DFT results

Crystal; Symmetry; Theory; Electronic density of states at the Fermi level N(E_F) [per eV per atom]
Sr5Pd2Au; I4/mcm; r2SCAN meta-GGA; 0.68
tetragonal Mg5Sc4Y; #123; r2SCAN meta-GGA; 0.90
Ta3Nb2Ru; Imma; r2SCAN meta-GGA; 0.77
tetragonal CoCeGe; #129; r2SCAN meta-GGA; 1.23
cubic Ir3Mn; #221; r2SCAN meta-GGA; 0.95
tetragonal CuTiZr; #123; r2SCAN meta-GGA; 0.52
rhombohedral EuCaTe2; #166; r²SCAN+rVV10; 0.11
orthorhombic Rh6SiB2; #71; r2SCAN meta-GGA; 0.84